* intermetallic Ti5Os(010) slab in Cmmm: r2SCAN vacuum work function 4.34 eV
* intermetallic AuCu2Zn, slab cut parallel to the (100) plane, around 8 angstroms thick, outermost gold swapped out for palladium: PBEsol vacuum work function 4.66 eV
* titanium tantalum nitride (TiTa3N4) in Pm-3m, (211) face, Ta2N2-terminated, with TiTaN2 beneath: r2SCAN vacuum work function 4.40 eV
* sodium zirconium oxide (NaZr2O2) in R-3m, (01-18) face: r2SCAN vacuum work function 2.43 eV
* GdNiAl2 in Cmcm, (041) surface: r2SCAN vacuum work function 3.68 eV
* θ-TaN(11-20) slab in P-6m2, 7.3 Å thick film: r²SCAN+rVV10 vacuum work function 4.64 eV; vs measured: TaN (phase not stated): work function 4.3 eV (film, approximate, gate metal)
* intermetallic MgLa2Y(100) slab in I-4m2, 7.4 Å thick film: HISS vacuum work function 2.93 eV
* BaNi2Ga2 in I4/mmm, (100) surface, 4.2 Å film: PBEsol vacuum work function 2.75 eV
* LiSn2Te3 in P-3m1, (0001) surface: r²SCAN+rVV10 vacuum work function 3.84 eV
* Zr8C3N2(001) slab in C2/m, terminated by 4 Zr, with C2N2 beneath: r2SCAN vacuum work function 4.53 eV
* lithium erbium germanide (LiErGe) in P-62m, (10-10) face, Li-terminated, with LiErGe beneath: r2SCAN vacuum work function 2.88 eV
* intermetallic ScZr2Cu3Al3(131) slab in Amm2, CuAl-terminated, with Zr beneath: r2SCAN vacuum work function 4.40 eV